First-principles data

We ran r2SCAN, against HSE06's band edges on a N dopant on an O site (NO) in monoclinic Cu2GeO3 (Cc, no. 9) and found that its deepest defect transition level, from the nearer of the VBM and CBM is 0.25 eV, its defect acceptor level above the valence band edge is 1.30 eV, its classical capture barrier is 1.08 eV and its peak position of the acceptor luminescence band is 1.05 eV.

When a Cd interstitial (Cd_i) in orthorhombic SnAg2Te2Se (Cmc21, no. 36) is calculated with r2SCAN+rVV10, against HSE06's band edges, the deepest defect transition level, from the nearer of the VBM and CBM is 0.20 eV.

We ran r2SCAN+rVV10, against HSE06's band edges on a H interstitial (H_i) in monoclinic Al2InSb3 (Cc, no. 9) and found that its deepest defect transition level, from the nearer of the VBM and CBM is 0.53 eV, its donor ionization energy ΔE_D from the conduction band edge is 1.09 eV, its defect acceptor level above the valence band edge is 0.53 eV and its E_f(H_i⁺, E_F = E_VBM) is 1.40 eV.

We ran r2SCAN, against HSE06's band edges on N vacancy in alpha-NaFeO2-type SrHfN2 (R-3m) and found that its deepest defect transition level, from the nearer of the VBM and CBM is 0.50 eV.